Calculated properties

At the r2SCAN+rVV10 with HSE06 band edges level, a film of disilicon dinitride oxide (110) on barium antimonate (10-11) shows a hole barrier from the film into the substrate of 2.00 eV and an electron barrier from the substrate into the film of 3.79 eV.
At the r2SCAN+rVV10 with HSE06 band edges level, a film of AlGaAs2(100) [zincblende (110)] on Cu2ZnSiTe4(001) shows a hole barrier from the film into the substrate of -0.76 eV and an electron barrier from the substrate into the film of 0.12 eV.
According to r2SCAN+rVV10 with HSE06 band edges, a film of beryllium selenide (110) on SrCu2O2(100) has a hole barrier from the film into the substrate of -1.90 eV and an electron barrier from the substrate into the film of -1.65 eV.
At the r2SCAN+rVV10 with HSE06 band edges level, a film of calcium zirconate (010) on iron diphosphide (101) shows a hole barrier from the film into the substrate of -2.58 eV and an electron barrier from the substrate into the film of 1.44 eV.
According to r2SCAN+rVV10 with HSE06 band edges, a film of potassium telluride (110) on lanthanum scandate (001) has a hole barrier from the film into the substrate of 1.61 eV and an electron barrier from the substrate into the film of -1.45 eV.
According to r2SCAN+rVV10 with HSE06 band edges, a film of cadmium telluride (110) on InGaSb2(100) [zincblende (110)] has a hole barrier from the film into the substrate of -0.866 eV and an electron barrier from the substrate into the film of 0.313 eV.
At the r2SCAN+rVV10 with HSE06 band edges level, a film of orthorhombic barium titanate (100) on Cu2CdGeTe4(001) shows a hole barrier from the film into the substrate of -2.95 eV and an electron barrier from the substrate into the film of 0.04 eV.
According to r2SCAN+rVV10 with HSE06 band edges, a film of thorium dioxide (111) on RbHoS2(0001) (remark: 4f levels left out) has a hole barrier from the film into the substrate of -4.51 eV and an electron barrier from the substrate into the film of -1.63 eV.
According to r2SCAN+rVV10 with HSE06 band edges, a film of InGaAs2(100) [zincblende (110)] on thorium tetrachloride (101) has a hole barrier from the film into the substrate of 3.01 eV and an electron barrier from the substrate into the film of -1.51 eV.
According to r2SCAN+rVV10, a film of zinc tin phosphide (110) on Ga2AsP(100) [zincblende (110)] (remark: not checked against measurements) has a hole barrier from the film into the substrate of -0.10 eV and an electron barrier from the substrate into the film of -0.20 eV.
According to r2SCAN+rVV10 with HSE06 band edges, Immm CsS(011) on P63/mmc MoTe2(0001) has a hole barrier from the film into the substrate of 0.517 eV and an electron barrier from the substrate into the film of 2.01 eV.
According to r2SCAN+rVV10 with dielectric-dependent hybrid r2SCAN band edges, a film of silver indium sulfide (110) on silver aluminum selenide (110), fit 3 (remark: this method missed its lab check) has a hole barrier from the film into the substrate of -0.09 eV and an electron barrier from the substrate into the film of -1.11 eV.
At the r2SCAN+rVV10 with HSE06 band edges level, F-43m GaAs(100) on P-4m2 AlInP2(001) [zincblende (100)], fit 4 (remark: not checked against measurements) shows a hole barrier from the film into the substrate of 0.73 eV and an electron barrier from the substrate into the film of -0.15 eV. In the lab, the interface of GaAs with In0.5Al0.5P shows a valence band offset of 0.62 eV (GaAs's edge is the higher) and a conduction band offset of 0.31 eV (In0.5Al0.5P's edge is the higher).
According to r2SCAN+rVV10 with HSE06 band edges, a film of gadolinium vanadate (110) on Ba2HfS4(001) (remark: 4f levels left out) has a hole barrier from the film into the substrate of -2.37 eV and an electron barrier from the substrate into the film of 0.462 eV.
At the r2SCAN+rVV10 with HSE06 band edges level, a film of barium oxide (100) on tellurium dioxide (100) shows a hole barrier from the film into the substrate of 0.877 eV and an electron barrier from the substrate into the film of -0.0219 eV.
At the r2SCAN+rVV10 with HSE06 band edges level, a film of barium telluride (100) on rubidium telluride (110), fit 2 shows a hole barrier from the film into the substrate of 0.00179 eV and an electron barrier from the substrate into the film of -0.475 eV.